First-principles data

When Rb2Pu2Br7 [Cmmm] is calculated with r2SCAN+rVV10, the unit cell volume is 795.3 Å³ and the number of atoms in the cell is 22. We ran r2SCAN+rVV10 on NaTaSe2 [P6_3/mmc] and found that its unit cell volume is 159.1 Å³, its number of formula units Z is 2 and its volume per atom is 19.89 Å³.